Calculated properties

| Compound | Symmetry | Method | Result |
|---|---|---|---|
| AgSbSe2 | R-3m | r²SCAN+rVV10 | unit cell volume (hexagonal axes, Z = 3) 281.0 Å³ |
| C2Si3 | #44 | MACE-MPA-0 (machine-learned potential) | cell volume 243.1 Å³; number of formula units Z 4 |
| Mo5Pt4 intermetallic | #139 | r²SCAN | unit-cell volume (Z = 2) 275.6 Å³ |
| tellurobismuthite (Bi2Te3) | - | r²SCAN+rVV10 | conventional cell volume (hexagonal axes, Z = 3) 525.9 Å³ |
| AgCuIn2S4 (silver copper indium sulfide) | #121 | GGA-PBEsol | unit-cell volume (16 atoms) 355.5 Å³; volume per atom 22.22 Å³ |
| VCo4Be3 intermetallic | #166 | r²SCAN | conventional cell volume (hexagonal axes, 24 atoms) 223.7 Å³ |
| SrYSnSb3 (strontium yttrium tin antimonide) | #63 | r²SCAN | cell volume (24 atoms) 794.4 Å³ |
| Ta3NbC4 (tantalum niobium carbide) | #47 | PET-OMat-S (machine-learned potential) | unit cell volume 90.25 Å³; number of atoms in the cell 8 |
| Nb6IrSn intermetallic | #200 | OFR2 | volume of the conventional unit cell (8 atoms) 139.8 Å³ |
| Sn2PbHg3NaK5 | #38 | r²SCAN+rVV10 | volume of the unit cell 1698 Å³; number of formula units Z 4; volume per atom 35.37 Å³ |
| Cs3TaSe4 (cesium tantalum selenide) | #62 | r²SCAN+rVV10 | volume of the unit cell 1241 Å³; number of atoms in the cell 32 |
| PBrCl8 | Cm | r²SCAN+D4 | volume of the conventional unit cell (Z = 2) 570.8 Å³; volume per atom 28.54 Å³ |
| diamond-cubic Ge | Fd-3m | GFN1-xTB (tight binding) | conventional cell volume (8 atoms) 195.0 Å³; volume per atom 24.38 Å³ |
| CuTiF7 (copper titanium fluoride) | #74 | r²SCAN | cell volume V (36 atoms) 486.7 Å³ |
| ScCuS2 | P-421m | PET-OMAD-S (machine-learned potential) | conventional cell volume 136.3 Å³; number of formula units Z 2 |
| Ba2NbS2Se2 | I4/mmm | DFT-LDA | cell volume 360.6 Å³; number of formula units Z 2; volume per atom 25.76 Å³ |
| TiFeP (titanium iron phosphide) | #62 | r²SCAN | volume of the conventional unit cell 146.3 Å³; number of formula units Z 4; volume per atom 12.19 Å³ |
| BaIn2 | P4/nmm | GGA-PBE | cell volume V 216.5 Å³; number of formula units Z 2; volume per atom 36.08 Å³ |
| hexagonal BiRb3 | - | PET-MAD-S 1.6 (machine-learned potential) | volume of the conventional unit cell (Z = 2) 394.3 Å³ |
| Lu2Ge2O7 | #12 | GGA-PBEsol | unit cell volume 297.7 Å³; number of atoms in the cell 22 |
| TlMnWCl6 (thallium manganese tungsten chloride) | #174 | r²SCAN+U | unit cell volume (18 atoms) 513.9 Å³; volume per atom 28.55 Å³ |
| ScInO3 (scandium indium oxide) | #148 | r²SCAN | unit cell volume (hexagonal axes, 30 atoms) 369.1 Å³ |
| chalcostibite CuSbS2 | Pnma | r²SCAN+D3(BJ) | conventional cell volume 326.6 Å³; number of formula units Z 4 |
| Ca3LiK5Ge6As12 | #189 | r²SCAN | conventional cell volume 743.3 Å³; number of atoms in the cell 27 |